Computed values

compound & space group & theory & result \\
\hline
orthorhombic magnesium germanium nitride & - & SevenNet-l3i5 (machine-learned potential) & cell volume (16 atoms) 193.5 Å³ \\
tetragonal ZrGeSi$_{2}$O$_{8}$ & I$\bar{4}$ & rigid-ion Morse (force field) & conventional cell volume 236.9 Å³; number of formula units Z 2 \\
LaAu4 & I4/mmm & HSEsol & unit cell volume 210.5 Å³; number of atoms in the cell 10 \\
Y2Mn2Co15 & R-3m & r2SCAN & cell volume V (hexagonal axes, Z = 3) 733.6 Å³; volume per atom 12.87 Å³ \\
tetragonal HoThSbO$_{2}$ & I4mm & r2SCAN & volume of the conventional unit cell (10 atoms) 196.4 Å³ \\
HgAg2SiTe4 & I-42m & r2SCAN & unit cell volume (16 atoms) 505.7 Å³ \\
trigonal Ta$_{2}$CO & P$\bar{3}$m1 & SevenNet-l3i5 (machine-learned potential) & cell volume V (8 atoms) 90.13 Å³ \\
orthorhombic Ga$_{2}$NAs & Pmc2$_{1}$ & MACE-MPA-0 (machine-learned potential) & volume of the conventional unit cell (8 atoms) 137.9 Å³ \\
full-Heusler HfPd$_{2}$Ga & - & PBEsol & unit cell volume 254.2 Å³; number of atoms in the cell 16 \\
monoclinic Sc$_{2}$NbO$_{5}$ & C2/m & r2SCAN & unit cell volume (32 atoms) 420.8 Å³ \\
α-germanium selenide & Pnma & rev-vdW-DF2 & unit cell volume 188.8 Å³; number of atoms in the cell 8; volume per atom 23.60 Å³ \\
orthorhombic BaLuBiS$_{4}$ & Pnma & PBEsol & cell volume V (Z = 4) 703.6 Å³ \\